PBE+D3(BJ) run on orthorhombic B4N3P [Imm2] finished: volume of the conventional unit cell = 168.6 Å³, number of formula units Z = 2